{"formula": "Sr(OH)2·H2O", "sg": "Pmc21", "xc": "r²SCAN", "crystal density [g/cm3]": 3.10, "decomposition energy ΔE_d (compound minus competing phases) [meV per atom]": -13, "E_coh per atom [eV atom⁻¹]": 4.10}